MoCuAl2 intermetallic in P4/mmm, No. 123 by HISS (remark: other calculations of this phase find no net moment) -> net moment 0.75 μB/formula unit
radium barium gold arsenide (Ra4Ba2Au3As3) in P-3m1, No. 164 by r²SCAN+rVV10 -> magnetic moment 0.00 μB per formula unit